Computed values

Calculations on TiCo5 (#189) with EAM (force field) yield a compression modulus of 167 GPa. Calculations on La4CoO8 (Cmmm) with r²SCAN+U yield a calculated direct gap E_g^dir of 1.27 eV. Calculations on L12 Pd3Pb with r2SCAN meta-GGA yield a calculated electronic band gap of 0.00 eV. With isotropic Eliashberg theory in r²SCAN, we obtain for α-Zr (P63/mmc) a superconducting transition temperature from isotropic Eliashberg theory of 1.4 K. In experiments on it, the superconducting temperature is 0.55 K (zero field). Calculations on ScCm7Mo6O30 (#148) with r²SCAN+U yield a formation energy from the elements of -2.82 eV atom⁻¹. With r2SCAN meta-GGA, we obtain for Mg2Ni3Zn (#194) a ⟨V_Bader⟩(Mg) of 5.8 Å3, a ⟨V_Bader⟩(Ni) of 17.8 Å3 and a ⟨V_Bader⟩(Zn) of 15.5 Å3. With r2SCAN meta-GGA, we obtain for CrMnCoSi (#216) a Cr 3d PDOS at E_F (states/eV/Cr atom) of 0.61, a Mn 3d PDOS at E_F (states/eV/Mn atom) of 0.053, a Co 3d PDOS at E_F (states/eV/Co atom) of 0.39 and a Si 3p PDOS at E_F (states/eV/Si atom) of 0.078. With PBE0, we obtain for N on O's site next to Si on Hf's site in HfO2 (Pca21) (remark: N_O–Si_Hf(+4) has rearranged away from the named sites) a (4+/3+) CTL above the VBM of 1.90 eV. With r2SCAN meta-GGA, we obtain for CmO2 (Fm-3m) (-0.5% biaxial strain in the (111) plane) a magnetization M of 2.00 μB/atom. Calculations on ScFe2B6 (Immm) with r2SCAN meta-GGA yield a shortest B–B distance of 1.69 angstrom, a shortest Fe–B bond length of 2.01 angstrom and a shortest Sc–B bond length of 2.61 angstrom. Calculations on P42/mnm TaO2(100) on Fm-3m Cu(110), fit 2 with r²SCAN+rVV10 yield a work of separation of 1.24 J m⁻², a shortest interatomic distance across the interface of 1.91 angstrom and a contact potential difference Φ(film) − Φ(substrate) of 0.00969 eV. With r²SCAN+rVV10 with HSE06 band edges, we obtain for Fm-3m Ag(100) on Pmn21 Te2SO7(010) (remark: this method failed a lab check: a barrier's change between two metals on one substrate) a Schottky barrier to the conduction band of 0.36 eV and a Schottky barrier to the valence band of 4.46 eV.